First-principles data

Compound  Space group  Functional  Remark  Result
In2SeTe2  Cc  r2SCAN+SOC  -  carrier concentration n = p in the undoped material at 600 K 2e+14 cm^-3; carrier concentration n = p in the undoped material at 900 K 2.4e+16 cm^-3
HoCo2B2 (holmium cobalt boride)  I4/mmm  r2SCAN  -  ρ(300 K) 12 μΩ-cm
Ti5VNiPd  Pmm2  PBEsol  -  atomic volume 15 Å³ per atom
AgF5Te  C2/c  r2SCAN shifted to the HSE06 gap  -  calculated absorption threshold measured from the band-gap energy 0.00 eV; photon energy at which the direct absorption coefficient reaches 10 μm⁻¹ 2.51 eV; α_dir(589 nm) 0.00 per μm; ideal solar conversion efficiency of a 0.5 micron thick PV cell without phonon-assisted absorption 14.2 %
intermetallic Co4Rh3  I4/mmm  r2SCAN  -  absorption cross section per unit volume of a small sphere in water from 400 to 700 nm 11 μm²/μm³; absorption cross section per unit volume of a small sphere in water from 700 to 1350 nm 2.8 μm²/μm³
K2Cd3F8 (potassium cadmium fluoride)  R-3m  DD-RSH-CAM with spin-orbit coupling  -  offset of the lowest direct gap above the band gap calculated with DD-RSH-CAM 0.00 eV
amorphous As6Se94 (at.%)  -  r2SCAN with HSE06's shift  a learned potential made the glass  n at 1550 nm 2.702
Cd6ZnSe3Te4  R3m  r2SCAN  -  atomic volume 31 Å³ per atom